Calculated properties

Calculations on Na₄Li₂GeSbS₂ (I4/mmm) (element: Sb) with r2SCAN meta-GGA yield a site-to-site spread in ¹²¹Sb Mössbauer isomer shift (max − min) of 0.00 mm/s and a ¹²¹Sb Mössbauer quadrupole coupling of 9.08 mm/s.